{"compound": "MgNiO(BO3)", "space_group": "P2_1/c, no. 14", "method": "r2SCAN+U", "unit cell volume (Z = 4) [Å³]": 258.4}